Computed values

[hybrid DFT (HSE06)] MgSn3 (I4/mmm): cell volume (8 atoms) = 204.5 Å³
[DFT-PBEsol] Au2ZnSnSe3S (No. 8): cell volume V (16 atoms) = 390.7 Å³, volume per atom = 24.42 Å³
[DFT-PBE] DyAl2 (Fd-3m) (remark: not the ground state): cell volume = 492.0 Å³, number of atoms in the cell = 24
[DFT (r2SCAN)] Hf2CoPt (No. 11): cell volume (Z = 2) = 136.4 Å³
[DFT-PBEsol] RbMn3Cr2S8 (C2/m): cell volume (Z = 2) = 469.2 Å³
[DFT-PBE] NaLuO2 (No. 141): unit cell volume = 203.4 Å³, number of atoms in the cell = 16
[DFT-PBEsol] NiP2 (No. 58): volume of the unit cell (Z = 2) = 80.62 Å³
[r2SCAN+rVV10] Be2PH (No. 14): cell volume = 168.3 Å³, number of atoms in the cell = 16
[r2SCAN+rVV10] NiPtAl2 (No. 225): unit cell volume (Z = 4) = 209.1 Å³
[DFT (r2SCAN)] PtPdNi2Si4 (Pm): unit-cell volume (Z = 1) = 107.7 Å³
[DFT-PBE] KNaBr2 (No. 166): unit cell volume (hexagonal axes) = 387.5 Å³, number of formula units Z = 3, volume per atom = 32.29 Å³
[PET-MAD-S 1.6 (machine-learned potential)] TiCrP (No. 189): unit cell volume = 114.4 Å³, number of formula units Z = 3